Simulation summary

rhombohedral Ta<sub>3</sub>ZnMg<sub>4</sub>N<sub>8</sub> (R-3m, rhombohedral) was studied in DFT (r2SCAN), where its unscreened free-carrier plasma energy ħω_p equals 3.25 eV, its smallest eigenvalue of the unscreened plasma frequency tensor equals 2.58 eV, its lowest plasmon excitation energy equals 1.22 eV, its optical transparency window width ΔE above the plasmon equals 0.28 eV, its solar absorptance of an opaque sample equals 70 % and its daylight transmittance of a 10 nm film equals 75 %.
Within HSE06+SOC, hole carriers in cubic SnPb<sub>7</sub>Te<sub>8</sub> (Fm-3m, cubic) is found to have a 300 K Seebeck coefficient when doped to 1e+18 carriers per cubic centimeter of 20 μV/K, a 300 K Seebeck coefficient when doped to 1e+19 carriers per cubic centimeter of 72 μV/K, a 300 K Seebeck coefficient when doped to 1e+20 carriers per cubic centimeter of 132 μV/K and a 300 K Seebeck coefficient when doped to 1e+21 carriers per cubic centimeter of 41 μV/K.